Compound; Symmetry; Functional; Result
MgAg2SiTe4; C2, monoclinic; LDA; "conventional cell volume 472.9 Å³; number of atoms in the cell 16"
Pd9InSb2; P-3m1, trigonal; r2SCAN; unit-cell volume (12 atoms) 193.3 Å³
Li4ZnCd3As4; P-43m; PBE+D3(BJ)+U; "volume of the conventional unit cell 229.2 Å³; number of formula units Z 1; volume per atom 19.10 Å³"
BaNi2P2; I4/mmm, tetragonal; r2SCAN; "volume of the unit cell 183.7 Å³; number of atoms in the cell 10"
ReB2-type RuB2; P63/mmc; optB86b-vdW; "unit cell volume 53.46 Å³; number of atoms in the cell 6"
K3Ni4O8; R-3m; r2SCAN+rVV10; "conventional cell volume (hexagonal axes) 530.1 Å³; number of formula units Z 3"
Fr4AgBr3; Cmmm; r2SCAN; "unit cell volume 849.2 Å³; number of formula units Z 2"
ZrNbBi; I4/mmm, tetragonal; optB88-vdW; "conventional cell volume 271.9 Å³; number of formula units Z 4"